Computed values

We ran DFT-PBEsol on orthorhombic Rb4IBr3F4 in Amm2, #38 and found that its volume of the conventional unit cell (Z = 2) is 650.0 Å³ and its volume per atom is 27.08 Å³. When YTeCl in P63mc is calculated with PET-OMat-S (machine-learned potential) (remark: doubtful: it relaxed to a cell whose proportions differ from the given one's by over 8%), the unit cell volume is 213.0 Å³ and the number of formula units Z is 2. When orthorhombic Zr3Cu4Si4 in Immm, #71 is calculated with DFT-r2SCAN, the conventional cell volume (Z = 2) is 326.9 Å³. When orthorhombic WOF3 in P212121, #19 is calculated with r2SCAN+U, the unit-cell volume (Z = 4) is 261.6 Å³ and the volume per atom is 13.08 Å³. When orthorhombic ScGe in Cmcm, #63 is calculated with DFT-HSE06, the cell volume V (8 atoms) is 152.2 Å³. When orthorhombic BaBr2 is calculated with DFT-r2SCAN, the unit-cell volume is 414.7 Å³, the number of formula units Z is 4 and the volume per atom is 34.56 Å³. When tetragonal ScMg2Rh in I4/mmm, #139 is calculated with DFT-r2SCAN, the conventional cell volume (Z = 4) is 308.8 Å³. When triclinic Na2YCuI5Br in P1, #1 is calculated with DFT-PBEsol, the unit cell volume (10 atoms) is 355.4 Å³. We ran WC on orthorhombic KNaTe in Pnma, #62 and found that its unit cell volume (Z = 4) is 399.0 Å³ and its volume per atom is 33.25 Å³. When ZrInSi2 in P4/mmm is calculated with r2SCAN-L, the unit cell volume is 73.85 Å³ and the number of atoms in the cell is 4. We ran MACE-MPA-0 (machine-learned potential) on InAlN2 in R-3m and found that its unit cell volume (hexagonal axes, 12 atoms) is 128.7 Å³. We ran DFT-PBEsol on Fe2AlO4 spinel in Fd-3m, #227 and found that its unit cell volume is 563.4 Å³, its number of atoms in the cell is 56 and its volume per atom is 10.06 Å³.